First-principles data

## tetragonal PbCo4Sc5 [P4/mmm]
PBEsol+DMFT results
γ_el: 19.65 mJ/(mol K²)

## ZrRhNiCu [Pmmm], +4.5% uniaxial strain along [001]
PBEsol+DMFT results
γ_el: 1.672 mJ/(mol K²)